Computed values

orthorhombic Nd3GaO6 (#36) | HSE06 (remark: 4f moments left out) | total magnetic moment per formula unit 0.00 μB